optB88-vdW predicts that FeCl2 in Pnn2 has a cell volume of 120.9 Å³ and a number of atoms in the cell of 6.
r²SCAN+D4 predicts that Y6AuTe5 in P-3m1 has a cell volume (Z = 1) of 342.8 Å³ and a volume per atom of 28.57 Å³.
PET-MAD-S 1.6 (machine-learned potential) predicts that CaAuP in #194 has a cell volume (Z = 2) of 125.5 Å³.
MS-B86bl gives W3Ru2Ni in P4/mmm a cell volume (Z = 1) of 84.94 Å³.
r²SCAN+rVV10 gives TiZrTaSe$_6$ in #156 a cell volume of 208.5 Å³ and a number of formula units Z of 1.
SevenNet-0 (machine-learned potential) gives Sr$_2$ZrPbO$_6$ in #14 a cell volume (Z = 2) of 296.1 Å³.
r²SCAN+rVV10 predicts that AgGeSbTe$_3$ in #156 has a cell volume (6 atoms) of 164.5 Å³ and a volume per atom of 27.41 Å³.
GFN1-xTB (tight binding) gives GaN in #166 a cell volume (hexagonal axes) of 170.5 Å³ and a number of atoms in the cell of 12.
r²SCAN gives ordered Mg$_{0.5}$Zn$_{0.5}$Ag$_3$ in #123 a cell volume (8 atoms) of 135.6 Å³.
r²SCAN predicts that LaVO3 in Imma has a cell volume (20 atoms) of 240.3 Å³.
r²SCAN+SOC gives CaLa$_2$P in #166 a cell volume (hexagonal axes) of 452.7 Å³ and a number of formula units Z of 3.
r²SCAN+U predicts that CoFe$_4$AlO$_8$ in #2 has a cell volume (14 atoms) of 144.9 Å³.
r²SCAN+rVV10 predicts that TlOF in #59 has a cell volume of 82.86 Å³ and a number of atoms in the cell of 6.
r²SCAN+rVV10 predicts that CuMgNiCoSe$_4$ in #11 has a cell volume of 1518 Å³ and a number of formula units Z of 10.
MEAM (force field) gives CrCo$_2$ in #8 a cell volume (12 atoms) of 134.2 Å³ and a volume per atom of 11.18 Å³.
r²SCAN predicts that AuAlS2 in P63/mmc has a cell volume of 155.1 Å³ and a number of formula units Z of 2.
r²SCAN+rVV10 predicts that C$_{12}$H$_{10}$ClN$_3$O$_4$ in #2 has a cell volume of 585.6 Å³ and a number of formula units Z of 2.
r²SCAN+rVV10 gives C$_{12}$H$_{15}$N$_5$O$_3$ in #2 a cell volume of 618.1 Å³, a number of formula units Z of 2 and a volume per atom of 8.830 Å³.
r²SCAN+SOC gives Zr$_2$PdNi$_3$Al$_2$ in #156 a cell volume of 121.2 Å³ and a number of atoms in the cell of 8.
PBEsol gives KTlCl$_2$ in #166 a cell volume (hexagonal axes, 12 atoms) of 374.0 Å³.
MACE-MPA-0 (machine-learned potential) gives matlockite-type SrFBr in #129 (remark: doubtful: it relaxed to a cell whose proportions differ from the given one's by over 8%) a cell volume (Z = 2) of 140.8 Å³.
r²SCAN gives TiNbO$_3$N in #4 a cell volume (Z = 2) of 122.4 Å³ and a volume per atom of 10.20 Å³.
r²SCAN-L gives wurtzite-stannite Cu$_2$CdGeS$_4$ a cell volume (16 atoms) of 319.7 Å³ and a volume per atom of 19.98 Å³.
r²SCAN gives LiSc$_3$O$_4$ in #221 a cell volume (Z = 1) of 82.88 Å³ and a volume per atom of 10.36 Å³.